Calculated properties

- ordered Hf0.5Zr0.5W2 (space group F-43m): r2SCAN meta-GGA cell volume V 440.6 Å³, number of atoms in the cell 24
- Fr2Ga2Sb2O (space group C2/m): PET-MAD-S 1.6 (machine-learned potential) unit cell volume (Z = 2) 450.6 Å³, volume per atom 32.19 Å³
- Cd(OH)2 (space group Pmn21): r2SCAN+D4 volume of the conventional unit cell 97.10 Å³, number of atoms in the cell 10, volume per atom 9.710 Å³
- TiGa3Si2 (space group Cmmm): r2SCAN meta-GGA unit cell volume (156 atoms) 2638 Å³
- GaBi (space group P63/mmc): MACE-MPA-0 (machine-learned potential) (remark: doubtful: it relaxed to a cell whose proportions differ from the given one's by over 8%) unit cell volume 108.4 Å³, number of formula units Z 2, volume per atom 27.10 Å³
- RuPt2NiAl4 (space group Pmmm): r2SCAN meta-GGA volume of the unit cell 107.1 Å³, number of formula units Z 1, volume per atom 13.39 Å³
- KScSiO4 (space group I-4): r2SCAN meta-GGA unit cell volume 245.6 Å³, number of atoms in the cell 14, volume per atom 17.54 Å³
- Cs3H2F (space group Immm): PET-MAD-S 1.6 (machine-learned potential) cell volume 360.8 Å³, number of formula units Z 2
- In3Ga5As8 (space group Cm): DFT-LDA cell volume V 773.3 Å³, number of atoms in the cell 32, volume per atom 24.17 Å³
- HfTiTa2O8 (space group C222): MACE-MPA-0 (machine-learned potential) unit cell volume 313.6 Å³, number of formula units Z 2
- MnNiAs (space group Pmm2): PET-OMat-S (machine-learned potential) unit-cell volume (6 atoms) 79.73 Å³
- NaTe2O6 (space group P2): r2SCAN meta-GGA unit-cell volume 256.0 Å³, number of formula units Z 2
- hexagonal Laves phase HfAl2: HSE06+D3 unit cell volume (12 atoms) 197.5 Å³, volume per atom 16.46 Å³
- Cu7In6 (space group R-3m): DFT (PBEsol) unit-cell volume (hexagonal axes, 39 atoms) 633.4 Å³, volume per atom 16.24 Å³
- ordered Hf1.5Zr0.5BiAs (space group P3m1): r2SCAN meta-GGA unit cell volume 180.6 Å³, number of atoms in the cell 8, volume per atom 22.58 Å³
- In2GaAs3 (space group P3m1): r2SCAN meta-GGA unit cell volume 159.5 Å³, number of atoms in the cell 6